First-principles data

Within r2SCAN, FeSi-type PtAl (+0.75% shear strain between [110] and [001]) is found to have a lowest optical phonon at the zone centre (negative if imaginary) of 98.17 cm⁻¹. H4PbNCl3 [R3, #146] (at 12 GPa) was studied in PBEsol, where its lowest optical phonon at the zone centre (negative if imaginary) equals 85.72 cm⁻¹, its mean electronic relative permittivity equals 4.477, its long-wavelength refractive index (mean over directions) equals 2.116 and its birefringence (extraordinary less ordinary index) equals -0.072.